According to r2SCAN+U+rVV10, the (110) surface of CoCl2·H2O [Pna21] (ending in H over H and O and, on the other side, ending in Cl over H) has a surface energy γ̄ (mean of top and bottom surfaces) of 0.33 J/m², an energy of occupied surface states above the valence band maximum of 0.86 eV, a surface LUMO depth below the bulk conduction band minimum of 0.48 eV and a mean direction-averaged surface stress (tensile positive) of 0.1 N/m.

At the r2SCAN level, the (111) facet of antiperovskite Fe3RhN [Pm-3m, #221] (outermost layer N, subsurface Fe3Rh and, on the other side, outermost layer Fe3Rh, subsurface N) shows a surface energy γ̄ (mean of top and bottom surfaces) of 2.11 J/m² and a mean direction-averaged surface stress (tensile positive) of 2.5 N/m.

According to r2SCAN, the (001) facet of intermetallic Ti2CoPd [P4/mmm, #123] (outermost layer Ti, subsurface Co and, on the other side, outermost layer Pd, subsurface Ti) has a surface energy γ̄ (mean of top and bottom surfaces) of 1.87 J/m² and a mean direction-averaged surface stress (tensile positive) of 2.2 N/m.

According to r2SCAN, the (110) surface of AgGaSeS [I212121] (ending in S over AgGa and, on the other side, ending in Se over AgGa) has a surface energy γ̄ (mean of top and bottom surfaces) of 0.39 J/m² and a mean direction-averaged surface stress (tensile positive) of 0.6 N/m.

At the r2SCAN level, the (100) facet of intermetallic La3Ru4Sn13 [Pm-3n, #223] (outermost layer half a plane of Sn, subsurface 2 Sn and LaRu4 and, on the other side, outermost layer half a plane of Sn, subsurface La2Sn5) shows a surface energy γ̄ (mean of top and bottom surfaces) of 1.02 J/m² and a mean direction-averaged surface stress (tensile positive) of 1.7 N/m.

At the r2SCAN level, the (211) facet of yttrium carbide Y2C3 [I-43d, #220] (outermost layer Y, subsurface Y and C and, on the other side, outermost layer Y, subsurface C and C) shows a surface energy γ̄ (mean of top and bottom surfaces) of 1.31 J/m² and a mean direction-averaged surface stress (tensile positive) of -0.1 N/m.

According to r2SCAN, the (010) facet of strontium rhodium boride Sr3Rh8B6 [Fmmm, #69] (outermost layer Sr3Rh2, subsurface 3 B and, on the other side, outermost layer 3 B, subsurface 6 Rh) has a surface energy γ̄ (mean of top and bottom surfaces) of 1.70 J/m² and a mean direction-averaged surface stress (tensile positive) of 0.9 N/m.

According to r2SCAN, the (001) facet of lanthanum cobalt antimonide LaCoSb2 [P4/nmm, #129] (outermost layer 2 Sb, subsurface La and, on the other side, outermost layer La, subsurface Sb) has a surface energy γ̄ (mean of top and bottom surfaces) of 0.87 J/m² and a mean direction-averaged surface stress (tensile positive) of -0.2 N/m.

According to r2SCAN, the (011) surface of Ir4ZnB3 [Pmmm] (ending in Zn over Ir, B, Ir and B and, on the other side, ending in Ir over B, Ir and B) has a surface energy γ̄ (mean of top and bottom surfaces) of 2.50 J/m² and a mean direction-averaged surface stress (tensile positive) of 1.6 N/m.

According to r2SCAN, the (011) facet of intermetallic Ca5MgIn6 [Immm, #71] (outermost layer Ca, subsurface In, Ca and In and, on the other side, outermost layer In, subsurface Ca and In) has a surface energy γ̄ (mean of top and bottom surfaces) of 0.82 J/m² and a mean direction-averaged surface stress (tensile positive) of 0.7 N/m.

According to r2SCAN, the (101) facet of iron silicide Fe7Si [I4/mmm, #139] (outermost layer Fe, subsurface Si and, on the other side, outermost layer Fe, subsurface Fe, Fe, Fe, Fe, Fe and Si) has a surface energy γ̄ (mean of top and bottom surfaces) of 2.58 J/m² and a mean direction-averaged surface stress (tensile positive) of 1.7 N/m.

According to r2SCAN, the (101) facet of strontium magnesium zinc germanide SrMgZnGe2 [I-4m2, #119] (outermost layer Mg, subsurface Ge and, on the other side, outermost layer Sr, subsurface Zn) has a surface energy γ̄ (mean of top and bottom surfaces) of 0.85 J/m² and a mean direction-averaged surface stress (tensile positive) of 1.2 N/m.

According to r2SCAN, the (001) facet of calcium tin sulfide Ca3SnS4 [P4/mmm, #123] (outermost layer CaS, subsurface CaS and CaS and, on the other side, outermost layer SnS, subsurface CaS) has a surface energy γ̄ (mean of top and bottom surfaces) of 0.32 J/m² and a mean direction-averaged surface stress (tensile positive) of 0.9 N/m.

At the r2SCAN+rVV10 level, the (110) facet of scandium bismuth telluride Sc5Bi4Te [I4/m, #87] (outermost layer ScBi, subsurface ScBi, ScBi and ScBi and, on the other side, outermost layer ScTe, subsurface ScBi) shows a surface energy γ̄ (mean of top and bottom surfaces) of 0.91 J/m² and a mean direction-averaged surface stress (tensile positive) of 0.8 N/m.

According to r2SCAN, the (101) facet of intermetallic Hf2Cd [I4/mmm, #139] (outermost layer Cd, subsurface Hf and, on the other side, outermost layer Hf, subsurface Hf) has a surface energy γ̄ (mean of top and bottom surfaces) of 1.88 J/m² and a mean direction-averaged surface stress (tensile positive) of 1.4 N/m.

According to r2SCAN, the (100) surface of Co4N [Pm-3m] (ending in 2 Co over Co2N and, on the other side, ending in Co2N over 2 Co) has a surface energy γ̄ (mean of top and bottom surfaces) of 1.82 J/m² and a mean direction-averaged surface stress (tensile positive) of 2.5 N/m.

According to r2SCAN, the (100) facet of strontium zirconium oxide Sr6ZrO8 [Fm-3m, #225] (outermost layer O, subsurface Sr4O2 and, on the other side, outermost layer Sr2ZrO4, subsurface O) has a surface energy γ̄ (mean of top and bottom surfaces) of 0.66 J/m², an energy of occupied surface states above the valence band maximum of 0.41 eV, a surface LUMO depth below the bulk conduction band minimum of 0.88 eV and a mean direction-averaged surface stress (tensile positive) of 1.1 N/m.

According to r2SCAN, the (110) facet of Ag2In2SiS6 [Cc, #9] (outermost layer S, subsurface Si and, on the other side, outermost layer 2 Ag, subsurface 2 S) has a surface energy γ̄ (mean of top and bottom surfaces) of 0.35 J/m² and a mean direction-averaged surface stress (tensile positive) of -0.1 N/m.

According to r2SCAN, the (111) facet of intermetallic MoZn7 [Fm-3m, #225] (outermost layer 4 Zn, subsurface MoZn3 and, on the other side, outermost layer MoZn3, subsurface 4 Zn) has a surface energy γ̄ (mean of top and bottom surfaces) of 1.21 J/m² and a mean direction-averaged surface stress (tensile positive) of 2.8 N/m.

At the r2SCAN level, the (021) surface of ScCo6Al5 [Cmmm] (ending in Sc over Co and, on the other side, ending in Co over Al, Co and Al) shows a surface energy γ̄ (mean of top and bottom surfaces) of 2.40 J/m² and a mean direction-averaged surface stress (tensile positive) of 1.9 N/m.

According to r2SCAN, the (130) facet of Ba4Y2Cu5FeO14 [Cmmm, #65] (outermost layer half a plane of O, subsurface half a plane of O, O, O, BaCu and YCu and, on the other side, outermost layer half a plane of O, subsurface half a plane of O, O and O) has a surface energy γ̄ (mean of top and bottom surfaces) of 1.08 J/m² and a mean direction-averaged surface stress (tensile positive) of 0.9 N/m.

According to r2SCAN, the (01-1) facet of MgMnV(PO4)2F2 [P-1, #2] (outermost layer F, subsurface O, Mg and F and, on the other side, outermost layer O, subsurface P) has a surface energy γ̄ (mean of top and bottom surfaces) of 0.86 J/m² and a mean direction-averaged surface stress (tensile positive) of 1.4 N/m.

According to r2SCAN, the (100) facet of indium aluminum arsenide InAl3As4 [P-43m, #215] (outermost layer In (out of InAl), subsurface 2 As and, on the other side, outermost layer Al (out of InAl), subsurface 2 As) has a surface energy γ̄ (mean of top and bottom surfaces) of 1.03 J/m², a surface LUMO depth below the bulk conduction band minimum of 0.64 eV and a mean direction-averaged surface stress (tensile positive) of 0.0 N/m.

At the r2SCAN level, the (001) facet of yttrium palladium silicide Y2PdSi3 [Fmmm, #69] (outermost layer 2 Y, subsurface PdSi and, on the other side, outermost layer PdSi, subsurface 2 Si) shows a surface energy γ̄ (mean of top and bottom surfaces) of 1.84 J/m² and a mean direction-averaged surface stress (tensile positive) of 1.0 N/m.